Calculated properties

GGA-PBE run on orthorhombic Pb3SSe2 (space group Immm) finished: unit-cell volume = 348.8 Å³, number of formula units Z = 2
r²SCAN run on monoclinic Cd4PdPtY3 (space group Cm) finished: unit-cell volume = 413.3 Å³, number of formula units Z = 2